First-principles data

1. amorphous Zr36Ir26Cu21Ta17: r2SCAN meta-GGA (remark: a learned potential made the glass; this method failed its lab check) total thermal conductivity (T = 100 K) 1.79 W/mK, total thermal conductivity (T = 150 K) 2.54 W/mK, total thermal conductivity (T = 200 K) 3.26 W/mK, total thermal conductivity (T = 250 K) 3.97 W/mK, total thermal conductivity (T = 400 K) 6.09 W/mK, total thermal conductivity (T = 500 K) 7.51 W/mK
2. amorphous Ni50W30B20: r2SCAN meta-GGA (remark: a learned potential made the glass; this method failed its lab check) total thermal conductivity (T = 100 K) 2.02 W/mK, total thermal conductivity (T = 150 K) 2.86 W/mK, total thermal conductivity (T = 200 K) 3.65 W/mK, total thermal conductivity (T = 250 K) 4.43 W/mK, total thermal conductivity (T = 400 K) 6.79 W/mK, total thermal conductivity (T = 500 K) 8.38 W/mK
3. amorphous Mo65Ni35 alloy: r2SCAN meta-GGA (remark: a learned potential made the glass; this method failed its lab check) total thermal conductivity (T = 600 K) 14.0 W/mK
4. amorphous Ni51Ta49: r2SCAN meta-GGA (remark: a learned potential made the glass; this method failed its lab check) total thermal conductivity (T = 600 K) 9.97 W/mK
5. amorphous Zr80B20: r2SCAN meta-GGA (remark: a learned potential made the glass; this method failed its lab check) total thermal conductivity (T = 600 K) 9.47 W/mK
6. amorphous Ta65Ir21Si14 alloy: r2SCAN meta-GGA (remark: a learned potential made the glass; this method failed its lab check) total thermal conductivity (T = 600 K) 8.49 W/mK
7. amorphous W75Zr25 alloy: r2SCAN meta-GGA (remark: a learned potential made the glass; some cells are partly ordered; this method failed its lab check) total thermal conductivity (T = 100 K) 2.15 W/mK, total thermal conductivity (T = 150 K) 3.05 W/mK, total thermal conductivity (T = 200 K) 3.91 W/mK, total thermal conductivity (T = 250 K) 4.77 W/mK, total thermal conductivity (T = 400 K) 7.37 W/mK, total thermal conductivity (T = 500 K) 9.13 W/mK
8. a-Cu56B22P22: r2SCAN meta-GGA (remark: a learned potential made the glass; this method failed its lab check) total thermal conductivity (T = 600 K) 5.48 W/mK